PBEsol run on trizinc diantimonide (space group Pn-3m) finished: volume of the conventional unit cell = 243.9 Å³, number of formula units Z = 2, volume per atom = 24.39 Å³
PBEsol run on rock-salt barium telluride finished: volume of the conventional unit cell = 335.5 Å³, number of atoms in the cell = 8
r2SCAN run on Cs3RbO8 (cesium rubidium oxide) (space group C2) finished: volume of the conventional unit cell (24 atoms) = 517.2 Å³
r2SCAN run on Ca3PbF8 (calcium lead fluoride) (space group Pm-3m) finished: volume of the conventional unit cell = 172.7 Å³, number of atoms in the cell = 12, volume per atom = 14.39 Å³
r2SCAN+rVV10 run on Sb4TeSe5 (space group P21/m) finished: volume of the conventional unit cell = 571.4 Å³, number of formula units Z = 2, volume per atom = 28.57 Å³
r2SCAN+rVV10 run on tolbachite (copper(II) chloride) finished: volume of the conventional unit cell (6 atoms) = 127.2 Å³
LDA run on SnMg2S3 (tin magnesium sulfide) (space group P3m1) finished: volume of the conventional unit cell (6 atoms) = 147.4 Å³, volume per atom = 24.57 Å³
PET-OMat-S (machine-learned potential) run on AuScTe2 (gold scandium telluride) (space group P-3m1) finished: volume of the conventional unit cell = 104.5 Å³, number of formula units Z = 1
HSE06 run on KCaScF6 (potassium calcium scandium fluoride) (space group P-6) finished: volume of the conventional unit cell (Z = 1) = 111.6 Å³
PBEsol run on YTaN2 (space group Pnma) finished: volume of the conventional unit cell (Z = 4) = 196.2 Å³
r2SCAN run on manganese arsenide (space group R-3m) finished: volume of the conventional unit cell (hexagonal axes) = 318.6 Å³, number of atoms in the cell = 18
r2SCAN run on Hf2AlSiGe (space group Cm) finished: volume of the conventional unit cell (10 atoms) = 171.1 Å³, volume per atom = 17.11 Å³
r2SCAN run on W3MoN4 (space group Pmn21) finished: volume of the conventional unit cell = 162.6 Å³, number of atoms in the cell = 16
HSE06 run on CuInSi2As4 (space group I-4) finished: volume of the conventional unit cell (Z = 2) = 357.4 Å³
PBE run on Na2Cr2GeO6 (space group C2) finished: volume of the conventional unit cell = 249.3 Å³, number of formula units Z = 2
HISS run on Ga7PAs6 (space group I-4m2) finished: volume of the conventional unit cell = 617.8 Å³, number of formula units Z = 2, volume per atom = 22.06 Å³
r2SCAN+rVV10 run on Na2In2GeS6 (space group I-42d) finished: volume of the conventional unit cell = 1145 Å³, number of formula units Z = 4, volume per atom = 26.02 Å³
MACE-MPA-0 (machine-learned potential) run on Pb3HgSeTe3 (space group Amm2) finished: volume of the conventional unit cell (Z = 2) = 558.5 Å³
r2SCAN run on Ra2InPaO6 (radium indium protactinium oxide) (space group Fm-3m) finished: volume of the conventional unit cell = 660.8 Å³, number of atoms in the cell = 40, volume per atom = 16.52 Å³
PET-OMat-S (machine-learned potential) run on GaAl2AsN2 (space group P3m1) finished: volume of the conventional unit cell (12 atoms) = 172.2 Å³, volume per atom = 14.35 Å³
r2SCAN run on niobium digermanide (space group P6422) finished: volume of the conventional unit cell = 145.5 Å³, number of atoms in the cell = 9
PBEsol run on HZO (space group I41/a) finished: volume of the conventional unit cell (24 atoms) = 263.2 Å³, volume per atom = 10.97 Å³
r2SCAN run on MnIr2B2 (manganese iridium boride) (space group P-3m1) finished: volume of the conventional unit cell = 58.65 Å³, number of atoms in the cell = 5
r2SCAN+rVV10 run on PuNi2Ga intermetallic (space group P63/mmc) finished: volume of the conventional unit cell = 128.3 Å³, number of atoms in the cell = 8